BaSr4Ca4 in I4/mmm was studied in r2SCAN, where its volume equals 51.4 Å³/atom.
Within r²SCAN+rVV10, HgGa2SnCl8 in R-3m, #166 is found to have a field gradient Vzz (Ga) of -2.29 ×10²¹ V/m², a field gradient's asymmetry (Ga) of 0.00, a quadrupole coupling size (Ga) of 9.48 MHz, a highest NQR line (Ga) of 4.74 MHz, a field gradient Vzz (Sn) of -6.07 ×10²¹ V/m² and a field gradient's asymmetry (Sn) of 0.00.
Within PBEsol+D3(BJ)-ATM, CsAgMgTe2 in I-4m2 (-1.5% uniaxial strain along [100]) is found to have a lowest optical phonon at the zone centre (negative if imaginary) of 52.51 cm⁻¹, a mean electronic relative permittivity of 6.693 and a long-wavelength refractive index (mean over directions) of 2.587.
Pb5Se3Te2 in Immm (at 4 GPa) was studied in GFN1-xTB (tight binding), where its lowest optical phonon at the zone centre (negative if imaginary) equals -49.83 cm⁻¹.
Mg2Al2Se5 in P-3m1 was studied in r²SCAN+rVV10, where its highest mode slope equals 6.0 cm-1/GPa, its highest mode Gruneisen parameter equals 0.47, its least Gruneisen parameter of modes from 50 cm-1 equals 0.3 and its bulk modulus equals 37 GPa.
The As_{Ga}–Si_{Ga} center in zinc-blende GaAs in F-43m, #216 was studied in HSE06, where its net spin moment (charge +3) equals 0 μB, its net spin moment (charge +2) equals 1 μB and its net spin moment (charge +1) equals 0 μB.
Within r2SCAN, EuPdPtAl2 in P4/nmm is found to have a field gradient Vzz (Eu) of 5.32 ×10²¹ V/m², a field gradient's asymmetry (Eu) of 0.05, a quadrupole coupling size (Eu) of 116 MHz, a highest NQR line (Eu) of 34.8 MHz, a field gradient Vzz (Pd) of 7.45 ×10²¹ V/m² and a field gradient's asymmetry (Pd) of 0.12.
BaGeV2O8 in P-3, #147 was studied in r2SCAN, where its elastic constant (C15) equals 2.7 GPa.